DFT results

We ran optB88-vdW on GaIn3SbAs3 in P3m1, trigonal and found that its volume of the unit cell is 240.5 Å³ and its number of formula units Z is 1.
We ran PBEsol on Mg4Ba2Si3GeO14 in Pm, monoclinic and found that its volume of the unit cell (24 atoms) is 344.4 Å³.
We ran r²SCAN on Au3RhSc4 in Pmmm, orthorhombic and found that its volume of the unit cell is 149.6 Å³ and its number of atoms in the cell is 8.
When RbK5P2 in P3m1 is calculated with HSE06, the volume of the unit cell (8 atoms) is 289.3 Å³.
We ran PBEsol on Lu2O2Se in P-3m1, trigonal and found that its volume of the unit cell is 79.62 Å³, its number of atoms in the cell is 5 and its volume per atom is 15.92 Å³.
We ran r²SCAN on Al5RhSr in P4/mmm, tetragonal and found that its volume of the unit cell (7 atoms) is 135.0 Å³.
We ran GFN1-xTB (tight binding) on Mo2NbS3Se3 in P3m1, trigonal and found that its volume of the unit cell (Z = 1) is 161.6 Å³.
We ran HSE06 on Pt3OsY2Si4 in P-4m2, tetragonal and found that its volume of the unit cell (Z = 1) is 167.7 Å³ and its volume per atom is 16.77 Å³.